Simulation summary

At the r2SCAN+U level, monoclinic WYbEu2O6 in C2/m, no. 12 shows a magnetic moment of 1.40 μB/atom.
At the r2SCAN meta-GGA level, monoclinic HgCu2GeSe3S in Cm, no. 8 shows a magnetic moment of 0.00 μB/atom.
At the r2SCAN meta-GGA level, Gd-211 (CuGd2BaO5) shows a magnetic moment of 0.00 μB/atom.
At the r2SCAN meta-GGA level, orthorhombic CrDyO3 in Pnma, no. 62 (remark: 4f moments left out) shows a magnetic moment of 0.00 μB/atom.
According to r2SCAN meta-GGA, monoclinic Eu2BaF8 in C2/m, no. 12 has a magnetic moment of 0.00 μB/atom.
At the r2SCAN meta-GGA level, hexagonal Mn6Ge2B in P-62m, no. 189 shows a magnetic moment of 2.09 μB/atom.
According to r2SCAN meta-GGA, rhombohedral Al4IrCo2 in R-3m, no. 166 has a magnetic moment of 0.00 μB/atom.
At the r2SCAN meta-GGA level, tetragonal Co2KSe2 in I4/mmm, no. 139 shows a magnetic moment of 0.00 μB/atom.
According to r2SCAN meta-GGA, rhombohedral Ru3CoLa2 in R-3m, no. 166 has a magnetic moment of 0.14 μB/atom.
According to r2SCAN meta-GGA, trigonal MgLiNaS2 in P3m1, no. 156 has a magnetic moment of 0.00 μB/atom.
According to r2SCAN meta-GGA, OsIr3 in Pm-3m has a magnetic moment of 0.00 μB/atom.
According to r2SCAN+U+rVV10, triclinic C2H9FeNO7P2 in P-1, no. 2 has a magnetic moment of 0.00 μB/atom.
According to r2SCANh, monoclinic Nb8Bi2SrO8F32 in P2, no. 3 has a magnetic moment of 0.00 μB/atom.
According to r2SCAN meta-GGA, monoclinic Mo10Tl3O30 in C2/m, no. 12 has a magnetic moment of 0.00 μB/atom.
According to r2SCAN meta-GGA, rhombohedral EuBa2B6O12 in R-3, no. 148 has a magnetic moment of 0.33 μB/atom.
At the DFT (PBEsol) level, Cr3Si in Fm-3m (-0.8% uniaxial strain along [001]) shows a magnetic moment of 0.23 μB/atom.
According to DFT (PBEsol), hexagonal Be5Ba in P6/mmm, no. 191 has a magnetic moment of 0.00 μB/atom.
According to r2SCAN meta-GGA, orthorhombic RhGeO4 in Cmmm, no. 65 has a magnetic moment of 0.00 μB/atom.
At the r2SCAN meta-GGA level, BaCuOsO5 in C2/c shows a magnetic moment of 0.00 μB/atom.
According to rev-vdW-DF2, tetragonal Al5Ta in P4/nmm, no. 129 has a magnetic moment of 0.00 μB/atom.
According to r2SCAN meta-GGA, tetragonal Ca4Ba3 in I4/mmm, no. 139 has a magnetic moment of 0.03 μB/atom.
According to r2SCAN+U, rhombohedral Co5CuO8 in R-3m, no. 166 has a magnetic moment of 0.00 μB/atom.
At the HSE06 hybrid DFT level, Sc2Fe9Ga in P4/mmm shows a magnetic moment of 1.84 μB/atom.
At the DFT (PBEsol) level, tetragonal Co5NbTi4 in P4/mmm, no. 123 (under 3 GPa pressure) shows a magnetic moment of 0.17 μB/atom.